DFT results

PBE predicts that NaCl-type SeSn has a volume of the conventional unit cell (Z = 4) of 222.3 Å³.
PBEsol gives orthorhombic Au₄SbSn₃ [Pmm2, orthorhombic] a cell volume (Z = 1) of 173.2 Å³ and a volume per atom of 21.65 Å³.
r2SCAN gives trigonal CMgN₂V₂ [P3̄m1, trigonal] a unit-cell volume (Z = 1) of 54.24 Å³.
r2SCAN gives rhombohedral Br₆PtRa [R3̄m, rhombohedral] a volume of the conventional unit cell (hexagonal axes, 24 atoms) of 769.7 Å³.
HSE06+D3 gives monoclinic GeS₂Se₄Sn₂ [C2/m, monoclinic] a volume of the unit cell (18 atoms) of 439.4 Å³.
r2SCAN gives NaCaRh2In2 [P21/m] a unit-cell volume (Z = 2) of 257.5 Å³.
r2SCAN+rVV10 gives monoclinic Ba₃Cu₂Sb₄ [C2/m, monoclinic] a unit cell volume of 565.7 Å³, a number of formula units Z of 2 and a volume per atom of 31.43 Å³.
PET-OMat-S (machine-learned potential) gives tetragonal CaCo₄N₄Sr [I422, tetragonal] a cell volume V of 298.3 Å³, a number of formula units Z of 2 and a volume per atom of 14.91 Å³.
r2SCAN+rVV10 gives monoclinic S₂Se₃Y₄ [C2/m, monoclinic] a unit cell volume of 454.7 Å³ and a number of formula units Z of 2.
SevenNet-0 (machine-learned potential) predicts that trigonal CdMnS₂ [P3m1, trigonal] has a unit cell volume (Z = 1) of 96.47 Å³.
PBEsol gives cubic InNbPt [F4̄3m, cubic] a unit cell volume (12 atoms) of 237.4 Å³.
mBEEF gives Ba4GeP [P4/mmm] a volume of the unit cell (6 atoms) of 242.6 Å³.